Calculated properties

BaO4Ti2 (#5) by r²SCAN+U → magnetic moment 0.14 μ_B/atom
FeRh2Sb (#139) by r2SCAN → magnetic moment 0.90 μ_B/atom [experiment: FeRh2Sb (phase not stated): saturation moment per atom = 0.7 μB (77 K, in 7 kOe)]
PdCo3 (P63/mmc), spins parallel by LDA → magnetic moment 1.40 μ_B/atom
KSCN (Pbcm) by r²SCAN+rVV10 → magnetic moment 0.00 μ_B/atom
CoMn2O3S3 (#8) by HSE12s → magnetic moment 0.59 μ_B/atom
In4Pd15V (#123) by r2SCAN → magnetic moment 0.00 μ_B/atom
CuAu-I-type MnPd, -2.25% uniaxial strain along [110] by LDA → magnetic moment 0.00 μ_B/atom
NaCaPuF6 (P3) by r2SCAN → magnetic moment 0.00 μ_B/atom
ordered YTaGe0.5Si0.5 (#99) by r2SCAN → magnetic moment 0.22 μ_B/atom
MoGa2Si (P1) by r2SCAN → magnetic moment 0.00 μ_B/atom
MnN5Zr3 (#14) by r2SCAN (remark: the magnetic order is undecided) → magnetic moment 0.00 μ_B/atom
TiAgZn2 (P4/mmm) by r2SCAN → magnetic moment 0.00 μ_B/atom
AlInO3 (#194) by HSE06 → magnetic moment 0.00 μ_B/atom
GaSc5Si2 (#140) by r2SCAN → magnetic moment 0.04 μ_B/atom
Br4FeRa (#98) by r²SCAN+U+rVV10 → magnetic moment 0.00 μ_B/atom
Bi3O14Ru4Sr (#5) by r2SCAN → magnetic moment 0.03 μ_B/atom
Rh4Co5 (I4/mmm) by SOGGA → magnetic moment 1.02 μ_B/atom
CoGeZr (#189) by r2SCAN → magnetic moment 0.00 μ_B/atom
GeZr (#62) by r2SCAN → magnetic moment 0.00 μ_B/atom
MgNpO6Pb (#163) by r2SCAN → magnetic moment 0.00 μ_B/atom
CdNi(SO4)2 (P-3m1) by r²SCAN+U → magnetic moment 0.00 μ_B/atom
CdNa2Te2 (#72) by r²SCAN+rVV10 → magnetic moment 0.00 μ_B/atom
La2MoO6 (P-3m1) by r2SCAN → magnetic moment 0.00 μ_B/atom
FeNi4Pd4 (#139) by HSE12s → magnetic moment 0.88 μ_B/atom